First-principles data

* Al2W3Ti3 [R32]: r²SCAN conventional cell volume (hexagonal axes) 378.2 Å³, number of formula units Z 3
* AlNiScN [P4/nmm]: PBEsol cell volume (8 atoms) 101.2 Å³
* Zr4TiZn5 [P4/mmm]: PBEsol conventional cell volume 172.7 Å³, number of formula units Z 1
* ZnCu2Zr [Fm-3m]: rMS-RPBEl unit-cell volume (Z = 4) 235.5 Å³
* ZrTeI [P-1]: r²SCAN volume of the unit cell (Z = 4) 413.9 Å³, volume per atom 34.49 Å³
* cubic InN: LDA unit-cell volume (8 atoms) 121.0 Å³
* NiRu7 [Fm-3m]: SevenNet-0 (machine-learned potential) unit cell volume 437.8 Å³, number of formula units Z 4
* PbSiCSn [Pmn21]: SCAN volume of the unit cell (8 atoms) 163.4 Å³
* PbSn3S8 [R-3]: r²SCAN cell volume V (hexagonal axes, 36 atoms) 955.3 Å³, volume per atom 26.53 Å³
* Sn2V [P6222]: revTPSS (remark: doubtful) unit cell volume 172.3 Å³, number of formula units Z 3, volume per atom 19.14 Å³
* WCaO3 [Imma]: r²SCAN unit-cell volume (Z = 4) 240.2 Å³
* SnSr6S8 [Fm-3m]: r²SCAN volume of the conventional unit cell 1710 Å³, number of formula units Z 4
* La3AlC [Pm-3m]: PET-MAD-S 1.6 (machine-learned potential) cell volume 138.6 Å³, number of formula units Z 1
* Ca2Hf5O12 [C2]: HSE06 conventional cell volume 494.8 Å³, number of formula units Z 2, volume per atom 13.02 Å³
* Cd6S4TeSe [Cm]: PBEsol conventional cell volume 639.3 Å³, number of atoms in the cell 24, volume per atom 26.64 Å³
* TlAgI2 [I4/mcm]: PBEsol cell volume 509.5 Å³, number of formula units Z 4
* NbZrNO3 [P21]: MACE-MPA-0 (machine-learned potential) cell volume 141.8 Å³, number of formula units Z 2, volume per atom 11.82 Å³
* Ga4TiO8 [C2/m]: HSE06 unit cell volume 289.9 Å³, number of atoms in the cell 26
* MnRa2IF5 [Immm]: HSE06 volume of the unit cell (Z = 2) 389.3 Å³
* Cu3Cr [Pmmn]: PBEsol (remark: not the ground state) volume of the unit cell (Z = 2) 96.12 Å³
* TiY3B8 [P6/mmm]: PBEsol volume of the conventional unit cell 131.6 Å³, number of formula units Z 1
* Au7Pt [Fm-3m]: r²SCAN unit cell volume (32 atoms) 550.4 Å³
* Ac6CmO12 [R-3]: r²SCAN volume of the conventional unit cell (hexagonal axes, 57 atoms) 1041 Å³
* Li2Sn(OH)6 [P21/c]: r²SCAN cell volume 253.8 Å³, number of atoms in the cell 30